{"formula": "Al2CLa6O", "sg": "Fm-3m, #225", "xc": "r2SCAN", "mean linear thermal expansion coefficient at 300 K [10⁻⁶/K]": 8.211, "mean Grüneisen parameter at 300 K": 1.087, "heat capacity at constant pressure at 300 K [J/(mol K)]": 240.7, "entropy at 298.15 K [J/(mol K)]": 391.0}
{"formula": "BiRu2Sc", "sg": "Fm-3m, #225", "xc": "PBEsol+DMFT", "electronic heat capacity coefficient γ [mJ/(mol K²)]": 1.008}
{"formula": "AsNi5Pb", "sg": "P4/mmm, #123", "case": "on the lattice of Ni5GeAs", "xc": "PBEsol+DMFT", "electronic heat capacity coefficient γ [mJ/(mol K²)]": 13.160}
{"formula": "Mg2NiAu4", "sg": "I4/mmm", "xc": "PBEsol+DMFT", "electronic heat capacity coefficient γ [mJ/(mol K²)]": 7.420}
{"formula": "F9K3Li2Tl", "sg": "P-3m1, #164", "xc": "r2SCAN", "energy above hull [meV/atom]": 59, "cohesive energy [eV/atom]": 3.63, "states at Fermi level [per eV per atom]": 0.49, "unenhanced Sommerfeld coefficient [mJ/(mol K²)]": 17.4, "density [g/cm³]": 4.02, "formation energy with spin-orbit coupling [eV/atom]": -2.573}
{"formula": "amorphous hafnium aluminum oxide (Al/(Hf+Al) = 0.19)", "xc": "r²SCAN+rVV10", "remark": "a learned potential made the glass", "vibrational entropy at 300 K [k_B per atom]": 2.30, "zero-point energy [meV/atom]": 71.3}
{"formula": "beta-Ga2O3", "expt.": "heat capacity = 91.2 J/(mol K) (298.15 K)", "xc": "PBEsol, quasi-harmonic to first order, at constant pressure, with the electrons' part, if any", "heat capacity at constant pressure at 300 K by PBEsol [J/(mol K)]": 94.0}
{"formula": "Mg4CoNi", "sg": "F-43m", "case": "double counting: fixed, bands: r2scan, kelvin: 600", "xc": "r²SCAN+DMFT at 600 K with a fixed double counting", "magnetic ions' share of the states at the poorer edge of the gap by DMFT, taken as 0 if there is no gap or a wide band sets it [%]": 0.00, "electronic heat capacity coefficient by DMFT [mJ/(mol K²)]": 15.6}